Simulation summary

Zr2GeO2 (Pmmn); r²SCAN; total magnetic moment per atom: 0.00 Bohr magnetons per atom
YBiO4 (#14); r²SCAN; total magnetic moment per atom: 0.00 Bohr magnetons per atom
Ag2Ir2O7 (Fd-3m); r²SCAN; total magnetic moment per atom: 0.07 Bohr magnetons per atom
Y2V2Fe15 (#166); r²SCAN; total magnetic moment per atom: 1.72 Bohr magnetons per atom
Co2RuIr (#119); r²SCAN; total magnetic moment per atom: 1.02 Bohr magnetons per atom
PtAgC (#164); r²SCAN; total magnetic moment per atom: 0.00 Bohr magnetons per atom
Ni4OsTa3Te4 (#10); r2SCAN+rVV10; total magnetic moment per atom: 0.00 Bohr magnetons per atom
Ba3Zn5In2O11 (#216); HSE06; total magnetic moment per atom: 0.00 Bohr magnetons per atom